Simulation summary

## TaNi2In intermetallic (Fm-3m, cubic)
SOGGA results
min. optical phonon freq. at Γ (imag. as negative): 144.9 cm^-1

## BaPtZn2Ga intermetallic (Imm2, orthorhombic)
r2SCAN meta-GGA results
mean Bader basin volume V_Bader of Ba: 25.2 Å³
mean Bader basin volume V_Bader of Pt: 27.3 Å³
mean Bader basin volume V_Bader of Zn: 18.2 Å³
mean Bader basin volume V_Bader of Ga: 18.8 Å³

## magnesium cadmium selenide MgCd3Se4 (P-43m, cubic), temperature: 300, mass of: Mg, mass: 112.4
Boltzmann equation in the hybrid HSE06, with Mg's mass set to 112.4 results
wave-like tunneling fraction of κL at 300 K from the HSE06 Boltzmann transport equation with one element's atomic mass altered: 1.00 %
4ph share of the total scattering rate of heat-carrying phonons at 300 K (HSE06 phonon BTE, mass substitution on one element): 29.0 %
MFP above which phonons carry half of the heat at 300 K (HSE06 Boltzmann transport, mass of one element altered): 241.2 nm
a-axis lattice thermal conductivity at 300 K (BTE, HSE06, atomic mass of one element modified): 9.55 W/m-K
κL along b at 300 K (BTE, HSE06, one element's mass modified): 9.55 W/m-K
lattice thermal conductivity along the c axis at 300 K (BTE, HSE06) with the atomic mass of one element altered: 9.55 W/m-K

## La2ZnCoO6 (R-3)
r2SCAN+U results
La RMS displacement per axis at 298 K: 0.074 angstrom
Zn RMS displacement per axis at 298 K: 0.068 angstrom
Co RMS displacement per axis at 298 K: 0.055 angstrom
O RMS displacement per axis at 298 K: 0.093 angstrom

## In0.5Sc0.5NbO4 (P2/c, monoclinic), disordered solid solution
HSE06 hybrid DFT results
computed band gap with SOC: 4.99 eV
computed minimum direct band gap: 5.20 eV
computed bowing constant of the band gap: 0.90 eV

## silver bismuth fluoride Ag2BiF5 (Pnma, orthorhombic)
r2SCAN meta-GGA results
heat of formation: -1.9 eV/atom

## CaNaPS4 (P21/m, monoclinic)
r2SCAN meta-GGA results
absolute value of the nuclear quadrupole coupling constant of calcium: 1.71 MHz
highest NQR transition frequency for Ca: 0.344 MHz
principal EFG component Vzz at the P site: -0.34 ×10²¹ V/m²
EFG asymmetry parameter η at the P site: 0.29

## α-Ga4GeO8 (C2/m, monoclinic)
r2SCAN meta-GGA results
Ga RMS displacement per axis at 0 K: 0.035 angstrom
Ge RMS displacement per axis at 0 K: 0.033 angstrom
O RMS displacement per axis at 0 K: 0.052 angstrom

## VLuNO (P4/mmm, tetragonal), biaxial ε∥ = +1.5%, (001) plane
HSE06 hybrid DFT results
largest atomic spin magnetic moment: 2.517 Bohr magnetons
E(ε) − E(0): 7.689 meV atom⁻¹
mean in-plane stress σ∥ (positive = tensile): 6.137 GPa

## SrCa3Pd intermetallic (Pm, monoclinic)
r2SCAN meta-GGA results
number of interstitial electrons per formula unit: 0.26

## thallium yttrium iridium oxide TlY17Ir6O36 (P1, triclinic)
r2SCAN meta-GGA results
bulk modulus: 133 GPa

## K3LiMo2O8 (P-3m1)
r2SCAN meta-GGA results
potassium 3p occupation number per atom: 6.0
centroid of the occupied K 3p PDOS (E_VBM = 0): -10.95 eV
molybdenum 4d occupation number per atom: 3.5
centroid of the occupied Mo 4d PDOS (E_VBM = 0): -3.15 eV
oxygen 2p occupation number per atom: 4.9
centroid of the occupied O 2p PDOS (E_VBM = 0): -1.43 eV